DFT results

* Ga<sub>3</sub>Ru<sub>4</sub>Ta in I4/mmm, #139: DFT (r2SCAN) volume of the conventional unit cell 223.8 Å³, number of formula units Z 2, volume per atom 13.99 Å³
* ErFeC2 in Amm2: DFT (r2SCAN) unit cell volume 95.60 Å³, number of atoms in the cell 8